DFT results

Ge (Pm$\bar{3}$n) by DFT-LDA (remark: doubtful: the k-mesh, or the interpolation on it, may be too coarse) -> DOS within ~0.2 eV of E$_F$ 0.494 states/eV per atom
SrSn$_5$ (P6/mmm) by optB86b-vdW (remark: doubtful) -> DOS within ~0.2 eV of E$_F$ 0.467 states/eV per atom
ZrPtGe (P63mc) by r2SCAN meta-GGA -> DOS within ~0.2 eV of E$_F$ 0.243 states/eV per atom, relative total energy (F$\bar{4}$3m phase taken as zero) 84.25 meV atom⁻¹
NiAu$_2$Zn, (110) film, approximately 8 Å thick, with Ag on the outermost Au sites by r2SCAN meta-GGA -> DOS within ~0.2 eV of E$_F$ 0.481 states/eV per atom